Computed values

When KBBF (KBe₂(BO₃)F₂) (space group R32, no. 155) is calculated with DFT (r2SCAN), the largest Pockels coefficient is 0.53 pm/V, the largest n3r is 1.76 pm/V and the largest n3r over the permittivity along the field is 0.34 pm/V.